Calculated properties

We ran r2SCAN on tetragonal InCrSeF₂ (space group P4/mmm) and found that its mean Bader basin volume (In) is 23.0 Å³, its mean Bader basin volume (Cr) is 10.2 Å³, its mean Bader basin volume (Se) is 26.9 Å³ and its mean Bader basin volume (F) is 14.3 Å³.
We ran r2SCAN+U on cubic Ca₆MnO₈ (space group Fm-3m) and found that its rms displacement along one axis at 298 K (Ca) is 0.072 Å, its rms displacement along one axis at 298 K (Mn) is 0.056 Å and its rms displacement along one axis at 298 K (O) is 0.073 Å.
We ran linear response in r2SCAN on β-RhBi₂ and found that its electron-phonon coupling λ is 0.16.
We ran r2SCAN on orthorhombic Y₂Mg₃Al₂ (space group Cmmm) (remark: elastically unstable) and found that its elastic constant (C11) is 102 GPa, its elastic constant (C12) is 29.5 GPa, its elastic constant (C13) is 43.0 GPa, its elastic constant (C22) is 104 GPa, its elastic constant (C23) is 21.7 GPa and its elastic constant (C33) is 67.3 GPa.
We ran r2SCAN on tetragonal Ta₃Si₂ (space group P4/mbm) and found that its energy of formation is -0.6 eV per atom.
When cubic NbMnRuAl (space group F-43m) is calculated with r2SCAN, the states at the Fermi level is 0.48 per eV per atom.
When trigonal Hf₅Mn₇ (space group P-3m1) is calculated with r2SCAN, the calculated band gap is 0.0 eV.
We ran r2SCAN on orthorhombic HfTi₂Pt (space group Ama2) and found that its density is 11.40 g/cm³, its mean distance to the nearest neighbour is 2.640 Å, its lattice constant a is 5.107 Å, its lattice constant b is 7.330 Å, its lattice constant c is 7.303 Å and its mean distance from the Hf site to its 14 nearest neighbours is 2.999 Å.
We ran PET-OMAD-S (machine-learned potential) on Y4InSnC2 (space group P-6m2) and found that its energy of formation is -0.5 eV per atom.
When tetragonal Sr₅Pd₃ (space group I4/mcm) is calculated with r2SCAN, the interband ε2 (0.5 eV) is 55, the interband ε2 (0.75 eV) is 33, the interband ε2 (1 eV) is 24, the interband ε2 (1.25 eV) is 18, the interband ε2 (1.5 eV) is 17 and the interband ε2 (2 eV) is 11.
We ran r2SCAN on triclinic K₂Li₂SiO₄ (space group P-1) and found that its volume is 13 Å³ per atom.
We ran r2SCAN on tetragonal Y₄ZrAl₅ (space group P4/mmm) (remark: metallic, and in good metals electrons carry most of the heat) and found that its bulk over shear modulus is 2.46, its longitudinal sound speed is 5.05 km/s, its transverse sound speed is 2.60 km/s, its mean sound speed is 2.91 km/s, its Debye temperature is 306 K and its minimum lattice thermal conductivity is 0.71 W/(m K).
We ran r2SCAN+rVV10 on Pd₃Sn (111) on LaS (100) and found that its work of separation is 1.90 J/m², its shortest distance across is 2.72 Å and its contact potential is 2.71 eV.
When hexagonal SrPdCu₄ (space group P-6m2) (under biaxial strain of +0.75% in the (0001) plane) is calculated with HSE06, the density of states within about 0.2 eV of the Fermi level is 0.219 states/eV per atom.
We ran PBEsol, at the ground state's structure on rhombohedral RbYO₂ (space group R-3m) and found that its estimated depth of Ce³⁺'s 5d level below the conduction band is 0.27 eV.
When free holes in trigonal AgSbTeO₆ (space group P-31c) is calculated with r2SCAN+SOC (remark: The undoped crystal's own electrons and holes change the coefficient by 10 μV/K or more up to 10¹⁸ per cm³ at 600 K and up to 10²⁰ at 900 K, and the second set's often at heavier doping and lower temperature too. Those values, of which some even have their sign reversed, hang on the gap, and on giving electrons and holes the same relaxation time. r2SCAN usually makes a gap too narrow. HSE06 gives these bands a gap of 1.85 eV), the highest power factor over relaxation time (300 K) is 44 ×10¹⁰ W/(m K² s).
We ran PBEsol+SOC on cubic PtAg₃ (space group Pm-3m) and found that its superconducting temperature at other mu star (0.10) is 0.00 K and its superconducting temperature at other mu star (0.16) is 0.00 K.
We ran r2SCAN on trigonal HfTi₂C₃ (space group P-3m1) and found that its states at Fermi level with spin-orbit coupling is 0.13 per eV per atom and its cohesive energy with spin-orbit coupling is 7.33 eV/atom.
We ran r2SCAN+rVV10 on BaSn2O2(OH)2 (space group P21/m) (remark: without LO-TO splitting) and found that its top optical phonon is 3664 cm⁻¹.
We ran SevenNet-0 (machine-learned potential) on monoclinic SrLiAgAlSe₄ (space group C2) and found that its volume is 25 Å³ per atom.
When the Se 3d photoelectron line of cubic Cd₃ZnSe₄ (space group P-43m) (reference: 2H-NbSe2, in space group 194) is calculated with r2SCAN, the binding energy from the valence band top is 53.16 eV, the binding energy shift is 0.06 eV, the initial state part of the shift is -0.61 eV and the screening part of the shift is 0.67 eV.
When hexagonal BaPdSn (space group P6₃/mmc) is calculated with PBEsol, the resistivity at 300 K is 73 μΩ cm.
When triclinic CeHf₇O₁₆ (space group P1) is calculated with r2SCAN, the calculated band gap with spin-orbit coupling is 2.04 eV.
When monoclinic Rb₃Nb₆SBr₁₇ (space group C2/c) is calculated with r2SCAN+rVV10 shifted to the HSE06 gap, the refractive index at long wavelengths is 2.79, the electronic permittivity is 7.79, the refractive index at 589 nm is 2.78, the birefringence at long wavelengths is 0.373, the birefringence at 589 nm is 0.564 and the onset of direct absorption at 1 per μm is 0.85 eV.
When monoclinic Ta₂PdS₆ (space group C2/m) is calculated with r2SCAN+SOC (remark: The undoped crystal's own electrons and holes change the coefficient by 10 μV/K or more up to 10²⁰ per cm³ at 300 K, up to 10²⁰ at 600 K and up to 10²⁰ at 900 K, and the second set's often at heavier doping and lower temperature too. Those values, of which some even have their sign reversed, hang on the overlap, and on giving electrons and holes the same relaxation time. r2SCAN can close a real gap. HSE06 gives these bands a gap of 0.32 eV), the undoped conductivity over relaxation time (300 K) is 9.9 ×10¹⁸ per Ω m s, the undoped conductivity over relaxation time (600 K) is 18 ×10¹⁸ per Ω m s and the undoped conductivity over relaxation time (900 K) is 25 ×10¹⁸ per Ω m s.
We ran r2SCAN on trigonal ZrTiInN (space group P-3m1) and found that its states at the Fermi level per eV per atom of its element (Zr 4d) is 0.45, its states at the Fermi level per eV per atom of its element (Ti 3d) is 1.03, its states at the Fermi level per eV per atom of its element (In 5s) is 0.013, its states at the Fermi level per eV per atom of its element (In 5p) is 0.12 and its states at the Fermi level per eV per atom of its element (N 2p) is 0.035.
We ran r2SCAN+rVV10 on tetragonal Ba₂HI₂F (space group P-4m2) (T = 600 K) and found that its median free path (heat carriers) is 5.9 nm, its median speed (heat carriers) is 1.6 km/s and its median lifetime (heat carriers) is 3.5 ps.
We ran r2SCAN shifted to the HSE06 gap on rhombohedral CuSiAsS (space group R3m) and found that its refractive index at long wavelengths is 3.05, its electronic permittivity is 9.29, its refractive index at 589 nm is 3.68, its birefringence at long wavelengths is 0.107, its birefringence at 589 nm is 0.161 and its onset of direct absorption at 1 per μm is 1.49 eV.
We ran r2SCAN on monoclinic GdY₃O₆ (space group C2) (T = 600 K) and found that its frequency below which heat is carried (50%) is 55 cm-1 and its frequency below which heat is carried (90%) is 101 cm-1.
We ran r2SCAN on Pt4Pd4ZnAg (space group C2/m) and found that its mean distance from Zn to its 12 nearest neighbours is 2.768 Å and its mean distance from Ag to its 12 nearest neighbours is 2.776 Å.
When amorphous Zn68Zr21Ga11 oxide is calculated with r2SCAN with HSE06's shift (remark: a learned potential made the glass), the refractive index at 633 nm is 2.034.
When LiRhO₂ (0001) covered by CaZnF₄ (101) is calculated with r2SCAN+rVV10 with HSE06 band edges, the valence offset (film less substrate) is -4.61 eV and the conduction offset (film less substrate) is -0.17 eV.